{"compound": "Mg14NiSn", "space_group": "No. 187", "method": "DFT-r2SCAN", "cell volume V (Z = 1) [Å³]": 338.4}
{"compound": "InHSe", "space_group": "No. 2", "method": "r2SCAN+D3(BJ)", "cell volume V [Å³]": 146.8, "number of formula units Z": 2, "volume per atom [Å³]": 24.47}
{"compound": "Ac2Y4O8IBr", "space_group": "No. 139", "method": "MACE-MPA-0+D3(BJ) (machine-learned potential)", "cell volume V [Å³]": 599.9, "number of atoms in the cell": 32}
{"compound": "Sr2PdAl3", "space_group": "P63/mmc", "method": "DFT-r2SCAN", "cell volume V [Å³]": 270.4, "number of atoms in the cell": 12}
{"compound": "mercuric chloride (HgCl2)", "space_group": "No. 62", "method": "BEEF-vdW", "remark": "it relaxed far from the starting structure", "cell volume V [Å³]": 418.9, "number of atoms in the cell": 12, "volume per atom [Å³]": 34.91}
{"compound": "maslovite (BiPtTe)", "method": "r2SCAN+rVV10", "cell volume V (Z = 4) [Å³]": 300.2}
{"compound": "B2 NiZn", "method": "DFT (LDA)", "cell volume V [Å³]": 21.91, "number of formula units Z": 1, "volume per atom [Å³]": 10.95}
{"compound": "Au7In2Ga2", "space_group": "No. 12", "method": "DFT-HSE06", "cell volume V (Z = 2) [Å³]": 439.8}
{"compound": "Li10CuAgO8", "space_group": "C2/m", "method": "WC", "cell volume V [Å³]": 402.9, "number of formula units Z": 2}
{"compound": "W2S3Se", "space_group": "No. 12", "method": "PBEsol+D3(BJ)", "cell volume V (24 atoms) [Å³]": 410.0, "volume per atom [Å³]": 17.08}
{"compound": "Cs2SrSnI6", "space_group": "Pmn21", "method": "DFT-r2SCAN", "cell volume V (20 atoms) [Å³]": 936.6, "volume per atom [Å³]": 46.83}
{"compound": "RbAuF6", "space_group": "No. 166", "method": "DFT-PBEsol", "cell volume V (hexagonal axes, Z = 3) [Å³]": 399.2}
{"compound": "InAl3P4", "space_group": "I4/mmm", "method": "GFN1-xTB (tight binding)", "cell volume V [Å³]": 291.5, "number of formula units Z": 2}
{"compound": "LiMgPtSb", "space_group": "No. 216", "method": "MACE-MPA-0 (machine-learned potential)", "cell volume V (Z = 4) [Å³]": 279.5, "volume per atom [Å³]": 17.47}
{"compound": "B-type AlP3O9", "space_group": "P21/c", "method": "DFT-r2SCAN", "cell volume V [Å³]": 732.2, "number of atoms in the cell": 52, "volume per atom [Å³]": 14.08}
{"compound": "Pd12GeSi5", "space_group": "No. 189", "method": "DFT-PBEsol", "cell volume V [Å³]": 504.4, "number of atoms in the cell": 36}
{"compound": "Hf2RuTiO8", "space_group": "No. 21", "method": "DFT-PBEsol", "cell volume V [Å³]": 305.2, "number of formula units Z": 2}
{"compound": "K2SF2Cl4", "space_group": "No. 139", "method": "SevenNet-l3i5 (machine-learned potential)", "cell volume V (Z = 2) [Å³]": 444.5, "volume per atom [Å³]": 24.70}
{"compound": "BaTaNbO6", "space_group": "No. 10", "method": "r2SCANh", "cell volume V [Å³]": 247.9, "number of formula units Z": 2, "volume per atom [Å³]": 13.77}
{"compound": "ZrCo3B", "space_group": "Pm-3m", "method": "DFT-PBEsol", "cell volume V (5 atoms) [Å³]": 55.95}
{"compound": "CrSi", "space_group": "P213", "method": "DFT-PBEsol", "cell volume V [Å³]": 94.08, "number of atoms in the cell": 8}
{"compound": "LiPbSi", "space_group": "No. 194", "method": "DFT-PBEsol", "cell volume V [Å³]": 124.0, "number of formula units Z": 2}
{"compound": "sodium antimonite (NaSbO2)", "space_group": "No. 15", "method": "DFT-PBEsol", "cell volume V (Z = 4) [Å³]": 242.5}
{"compound": "BaCa2O3", "space_group": "Pmma", "method": "DFT-r2SCAN", "cell volume V [Å³]": 1161, "number of atoms in the cell": 72}